C4H14I2CoN2O6 in P21/c was studied in PET-OMat-S (machine-learned potential), where its VRH shear modulus G equals 5.39 GPa, its Young's modulus (Voigt–Reuss–Hill average) equals 14.03 GPa, its Poisson's ratio νH in the Hill approximation equals 0.302, its longitudinal wave speed cL in a polycrystal equals 2.930 km s⁻¹, its isotropic aggregate VS equals 1.561 km s⁻¹ and its θD from the mean sound velocity equals 221.2 K. Within r2SCAN+rVV10 shifted to the HSE06 gap, Cl6ILi2Na in P1 is found to have a photon energy hν at the 1 per micron onset of direct absorption of 3.31 eV, a calculated energy difference ΔE (absorption onset minus band gap) of 0.17 eV, a photon energy hν at the 10 per micron onset of direct absorption of 3.74 eV, a 589 nm absorption coefficient due to k-conserving transitions of 0.00 per μm and a maximum theoretical PV efficiency for a 0.5-micrometer-thick absorber (direct absorption only) of 2.1 %. Within r²SCAN, Ga2Te2Y7 in Imm2 is found to have a bulk modulus of 61 GPa. Conduction electrons in Ga2S3 in Imm2 was studied in HSE06 + spin-orbit coupling, where its thermoelectric power at 600 K and a carrier density of 1e+18 cm⁻³ equals -417 μV/K, its thermoelectric power at 600 K and a carrier density of 1e+19 cm⁻³ equals -227 μV/K and its thermoelectric power at 600 K and a carrier density of 1e+20 cm⁻³ equals -94 μV/K. Within PET-OMat-S (machine-learned potential), an atomically thin sheet of HfS6Sn2 (+1.2% biaxial strain in its plane) is found to have a strain energy per atom of 2.832 meV/atom and an average in-plane stress (tensile positive) of 0.938 N/m. Ag2PtPd in P4/mmm was studied in PBEsol+DMFT, where its maximum PM-phase persistent d-shell moment equals 0.023 μB, its highest instantaneous on-site magnetic moment of the d electrons equals 0.561 μB and its effective mass enhancement equals 1.012. KNaRbSb(10-10) in P-3m1 (14.6 Å film) was studied in HISS, where its surface ionisation energy equals 2.39 eV. Within r²SCAN, AgMgRh in P3m1 is found to have a mean ε2 over 800–2500 nm (interband only, no Drude term) of 29. Within r2SCAN + spin-orbit coupling, La2MgZnS5 in Cmc21 is found to have a r2SCAN gap with SOC of 1.55 eV. Cd6SSeTe4 in P3m1 was studied in SCAN, where its calculated bandgap energy equals 0.52 eV. Within r²SCAN, TaBO4 in I41/amd (at 600 K) is found to have a wavenumber below which vibrational modes carry 50% of the heat current of 96 1/cm and a wavenumber below which vibrational modes carry 90% of the heat current of 279 1/cm. Within r²SCAN, Pt3Sn in P63/mmc is found to have a N(EF) with SOC of 0.41 per eV per atom.